r2SCAN+U+rVV10 run on CrNaCs2Cl6 (P-3m1) finished: electron effective mass m* = 4.80 m0
DFT (r2SCAN) run on Rh3PtNa3O8 (R-3m) finished: electron effective mass m* = 1.40 m0
DFT-PBEsol run on ordered Ge0.5Si0.5O2 (Fdd2), uniaxial strain ε = +3% along [001] finished: electron effective mass m* = 0.50 m0
HLE17 run on XeCl4 (I4/m), at 4 GPa finished: electron effective mass m* = 0.84 m0
r2SCAN+rVV10 run on Eu2H2IBr (P4mm) finished: electron effective mass m* = 0.61 m0
DFT (r2SCAN) run on NpAcLiO5 (C2/c) finished: electron effective mass m* = 5.10 m0
DFT-PBEsol run on ZrAl2BaO6 (R32) finished: electron effective mass m* = 1.10 m0
r2SCAN+U run on NiCu2YSr2O7 (Ima2) finished: electron effective mass m* = 1.00 m0
r2SCAN+rVV10 run on Sn2PtPdS8 (P-1) finished: electron effective mass m* = 0.58 m0
hybrid DFT (HSE06) run on BiPSe3 (P2_1/m), keeping the BiAsSe3 lattice finished: electron effective mass m* = 0.16 m0
r2SCAN+rVV10 run on C30H34O2 (P-1) finished: electron effective mass m* = 15.00 m0
r2SCAN+rVV10 run on C14H12MnNO3 (P-1) finished: electron effective mass m* = 20.00 m0